Simulation summary

CuF2 [Pbca]; r²SCAN+rVV10 (remark: not the ground state); unit cell volume (Z = 4): 127.4 Å³
cubic SrCaHfGeO₆ [F4̄3m]; PBEsol; volume of the conventional unit cell: 480.3 Å³; number of atoms in the cell: 40; volume per atom: 12.01 Å³
triclinic RbScGeBr₃Cl₃ [P1]; PET-OMat-S (machine-learned potential); unit cell volume: 315.8 Å³; number of formula units Z: 1
Mg3HgO4 [Cmmm]; r²SCAN; cell volume V: 171.8 Å³; number of atoms in the cell: 16
tetragonal CsLiCdS₂ [I4̄m2]; MACE-MPA-0+D3(BJ) (machine-learned potential); volume of the conventional unit cell (Z = 2): 252.0 Å³; volume per atom: 25.20 Å³
MnP-type NiSi [Pnma]; LDA; cell volume V: 92.67 Å³; number of atoms in the cell: 8
rock-salt ScBi [Fm-3m]; r²SCAN; unit-cell volume (8 atoms): 217.5 Å³
cubic Hf₃ScN₄ [Pm3̄m]; PET-OMAD-S (machine-learned potential); unit cell volume (8 atoms): 90.16 Å³